Computed values

AlCo6Ge (P4/mmm, no. 123)
functional: DFT (r2SCAN)
reflectance (450 nm): 56 %
reflectance (550 nm): 50 %
reflectance (633 nm): 56 %
reflectance (650 nm): 57 %

PdRhBaSi2 (I-4m2, no. 119)
functional: DFT (r2SCAN)
reflectance (450 nm): 40 %
reflectance (550 nm): 42 %
reflectance (633 nm): 57 %
reflectance (650 nm): 59 %

L12 CuNi3
functional: DFT (r2SCAN)
reflectance (450 nm): 60 %
reflectance (550 nm): 64 %
reflectance (633 nm): 68 %
reflectance (650 nm): 69 %

IrMg2Ge2 (P4/mbm, no. 127)
functional: DFT (r2SCAN)
reflectance (450 nm): 45 %
reflectance (550 nm): 44 %
reflectance (633 nm): 43 %
reflectance (650 nm): 43 %

Ta2IrSi2 (C2/m)
functional: DFT (r2SCAN)
reflectance (450 nm): 49 %
reflectance (550 nm): 52 %
reflectance (633 nm): 53 %
reflectance (650 nm): 53 %

Sn4Al (P2/c, no. 13)
functional: DFT (r2SCAN)
reflectance (450 nm): 80 %
reflectance (550 nm): 80 %
reflectance (633 nm): 81 %
reflectance (650 nm): 82 %

InZnPtLa2 (P2_1/m, no. 11)
functional: DFT (r2SCAN)
reflectance (450 nm): 47 %
reflectance (550 nm): 55 %
reflectance (633 nm): 54 %
reflectance (650 nm): 54 %

InAuRhMg (P4mm, no. 99)
functional: DFT (r2SCAN)
reflectance (450 nm): 42 %
reflectance (550 nm): 53 %
reflectance (633 nm): 68 %
reflectance (650 nm): 69 %

In2RhMg6 (P-62m, no. 189)
functional: DFT (r2SCAN)
reflectance (450 nm): 69 %
reflectance (550 nm): 70 %
reflectance (633 nm): 73 %
reflectance (650 nm): 74 %

Fe2CrGe (F-43m)
functional: DFT (r2SCAN)
reflectance (450 nm): 46 %
reflectance (550 nm): 49 %
reflectance (633 nm): 55 %
reflectance (650 nm): 57 %

Pt5CaSi3 (Cmcm, no. 63)
functional: DFT (r2SCAN)
reflectance (450 nm): 45 %
reflectance (550 nm): 48 %
reflectance (633 nm): 52 %
reflectance (650 nm): 51 %

CaSb (P-62m)
functional: r2SCAN+rVV10
reflectance (450 nm): 42 %
reflectance (550 nm): 37 %
reflectance (633 nm): 40 %
reflectance (650 nm): 41 %

Cu2P (Fm-3m, no. 225)
functional: DFT (r2SCAN)
reflectance (450 nm): 18 %
reflectance (550 nm): 20 %
reflectance (633 nm): 87 %
reflectance (650 nm): 88 %

MnFe2Ru (F-43m)
functional: DFT (r2SCAN)
reflectance (450 nm): 59 %
reflectance (550 nm): 64 %
reflectance (633 nm): 64 %
reflectance (650 nm): 63 %

Ag3Zr2Sc3 (Immm, no. 71)
functional: DFT (r2SCAN)
reflectance (450 nm): 50 %
reflectance (550 nm): 52 %
reflectance (633 nm): 56 %
reflectance (650 nm): 58 %

Cu2Ge (Pnma)
functional: DFT (r2SCAN)
reflectance (450 nm): 62 %
reflectance (550 nm): 71 %
reflectance (633 nm): 77 %
reflectance (650 nm): 78 %